Computed values

With r²SCAN+D4, we obtain for orthorhombic ZrTe5 (space group Cmcm, No. 63) an average volume per atom of 34 Å³/atom.